DFT results

When Sc₂MoS (R-3m) is calculated with WC, the calculated band-gap energy is 0.00 eV.
When the SrNi(CN)₄·5H₂O(11-2) surface (C2/m) (SrN₂H₂ termination above C₂N₂H₃O₂, from the bulk band edges) is calculated with HSE06, the surface ionization potential (IP) is 7.48 eV.
When La₃ScSn₂ (Immm) is calculated with r²SCAN, the Vzz at the Sc nucleus is -2.22 ×10²¹ V/m², the ηQ(Sc) is 0.90, the magnitude of e²qQ/h at the Sc site is 11.8 MHz, the highest pure quadrupole resonance frequency of scandium is 2.31 MHz, the Vzz at the Sn nucleus is 6.15 ×10²¹ V/m² and the ηQ(Sn) is 0.07.
When KInO2 (P63/mmc) is calculated with HSE06, the calculated band-gap energy is 3.71 eV.
We ran r2SCAN+rVV10 on C₁₂H₁₀HgSe₂ (P2₁/c) and found that its distance to the convex hull is 177 meV/atom, its crystal binding energy relative to isolated atoms is 4.85 eV atom⁻¹, its volumetric mass density is 2.98 g/cm^3 and its formation energy E_f calculated with spin–orbit coupling (SOC) is 0.028 eV atom⁻¹.
When C2/c SrGa4O7(110) on R-3m RbSmS2(0001) is calculated with r2SCAN+rVV10, the work of separation W_sep is 0.24 J m⁻², the shortest distance across the interface is 2.84 Å and the interface dipole potential step ΔV is 1.17 eV.
When the (112) surface of Sr7GeN6 (Pbcn) (ending in 2 Sr (out of Sr3N) over SrN (out of Sr3N) and Sr, from the bulk band edges) is calculated with r²SCAN, the surface electron affinity (EA) is 0.50 eV.
We ran r2SCAN+rVV10 on Pd(001) deposited on CaTiO₃(001) (remark: this method failed a lab check: a work of adhesion's change between two substrates) and found that its work of separation W_sep is 1.23 J m⁻², its adhesion work (no more than twice the surface energy of the metal) is 1.23 J m⁻² and its contact angle θ is 114 deg.
When Ba₅GeSi₂ (I4/mcm) is calculated with r²SCAN, the σ_abs/V for a small spherical nanoparticle in water at λ = 400–700 nm is 19 μm²/μm³ and the σ_abs/V for a small spherical nanoparticle in water at λ = 700–1350 nm is 5.1 μm²/μm³.
When ordered Si₀.₅Ge₀.₁Sn₀.₄ (R3m) is calculated with HSE06 (remark: doubtful), the calculated band-gap energy is 0.24 eV.
We ran r²SCAN on ordered Zn₀.₂Cd₀.₈S₀.₄Se₀.₆ (R3m) (biaxially strained by +1% in the (0001) plane) and found that its lowest zone-center optical phonon frequency (negative if imaginary) is 25.79 cm⁻¹.
We ran r²SCAN on Ti6Nb3Mn12AlSn2 (P-3m1) and found that its volumetric mass density is 6.61 g/cm^3, its crystal binding energy relative to isolated atoms is 4.12 eV atom⁻¹ and its N(EF) is 0.69 per eV per atom.
We ran r²SCAN on YAgCuIn (F-43m) and found that its lowest zone-center optical phonon frequency (negative if imaginary) is 90.36 cm⁻¹.
When La20Cr8C12Te7 (Fm-3m) is calculated with r²SCAN, the largest local spin moment inside an integration sphere is 0.99 μB and the energy of the most stable non-altermagnetic spin configuration with respect to the most stable altermagnetic one is -75 meV per magnetic atom.
When AlTi₂V₂S₈ (Imm2) is calculated with r²SCAN, the nearest-neighbour Al–S distance is 2.28 Å, the nearest-neighbour Ti–S distance is 2.31 Å and the nearest-neighbour V–S distance is 2.36 Å.
We ran HSE06+BSE on C₈H₄N₂ (P2₁/c) (P = 1.5 GPa) and found that its Eb (lowest direct exciton) is 0.942 eV, its excitation energy of the lowest-lying bright excitonic state is 3.122 eV and its n at 589 nm including e–h interaction is 2.024.
When CaNiCN (P4/nmm) is calculated with r²SCAN, the nearest-neighbour C–N distance is 1.32 Å, the nearest-neighbour Ni–C distance is 2.09 Å and the nearest-neighbour Ca–N distance is 2.41 Å.
When IrNi₅ (P-62m) is calculated with LDA, the V/N is 10.8 Å3/atom.
We ran optB86b-vdW on 4Hb-TaS₂ (P6₃/mmc) and found that its formation energy from the elements is -1.13 eV atom⁻¹. Experiment gives TaS2 (phase not stated) a formation enthalpy of -354 kJ/mol (298.15 K).
We ran r2SCAN+rVV10 with HSE06 band edges on Pnma GeSe(100) on I-42d CuPN2(100) and found that its valence-band offset (GeSe minus CuPN₂) is 0.257 eV and its conduction-band offset (GeSe minus CuPN₂) is -1.70 eV.
When LaIrO₅ (P-1) is calculated with r²SCAN, the C11 is 101 GPa, the C12 is 64.3 GPa, the C13 is 33.4 GPa, the C22 is 159 GPa, the C23 is 52.0 GPa and the C33 is 118 GPa.
We ran r2SCAN+rVV10 with HSE06 band edges on V_Sc in Sc₂TeSe₂ (Immm) (at the defect's most favorable μ limit) and found that its formation energy in the -3 charge state with the Fermi level at the valence band maximum is 3.60 eV.
When CoPd₆Ag (P4/mmm) is calculated with r²SCAN, the g(EF) is 1.03 per eV per atom.
When V₄Au₂CN (P-3m1) is calculated with r²SCAN, the calculated band-gap energy is 0.00 eV.